formula & space group & functional & result \\
\hline
Sr2HfTiO6 & P4/mmm & MACE-MPA-0 (machine-learned potential) & unit cell volume 132.1 Å³; number of formula units Z 1 \\
tetragonal ZrZnAl2 & #123 & r2SCAN+SOC & unit cell volume (Z = 1) 66.82 Å³ \\
PtAg5 & P-62m & PBEsol & cell volume (6 atoms) 97.88 Å³; volume per atom 16.31 Å³ \\
WB2 & Pmmn & r²SCAN & cell volume 57.12 Å³; number of formula units Z 2; volume per atom 9.520 Å³ \\
monoclinic Ti3SnPo4O16 & #5 & r2SCANh & cell volume V 575.5 Å³; number of atoms in the cell 48; volume per atom 11.99 Å³ \\
tetragonal FePd6Te & #123 & r²SCAN & volume of the conventional unit cell (Z = 1) 124.4 Å³; volume per atom 15.55 Å³ \\
hexagonal MgCo3Ru3P4 & #187 & r²SCAN & unit cell volume 136.6 Å³; number of formula units Z 1 \\
tetragonal Sr2HfRuO6 & #87 & SevenNet-0 (machine-learned potential) & unit-cell volume (20 atoms) 264.6 Å³; volume per atom 13.23 Å³ \\
monoclinic Na2Zn2O3 & #14 & r²SCAN & cell volume 177.7 Å³; number of formula units Z 2 \\
monoclinic Cs2Hf4O9 & #11 & r2SCANh & conventional cell volume (30 atoms) 535.5 Å³; volume per atom 17.85 Å³ \\
orthorhombic Ca2Ni3Si2 & #51 & PBE & unit-cell volume (14 atoms) 243.6 Å³ \\
cubic manganese gallium nitride & #221 & PBEsol & conventional cell volume (5 atoms) 51.71 Å³; volume per atom 10.34 Å³ \\
cubic BaTaO3 & #221 & RPBE & conventional cell volume 71.90 Å³; number of atoms in the cell 5 \\
orthorhombic Re3B4 & #63 & r²SCAN & volume of the conventional unit cell 277.5 Å³; number of atoms in the cell 28 \\
zinc blende ZnSe & - & PET-OMat-S+D3(BJ) (machine-learned potential) & cell volume V 181.4 Å³; number of atoms in the cell 8 \\
RbBeSnBr5 & C2/c & r2SCAN+rVV10 & unit cell volume (32 atoms) 1064 Å³; volume per atom 33.25 Å³ \\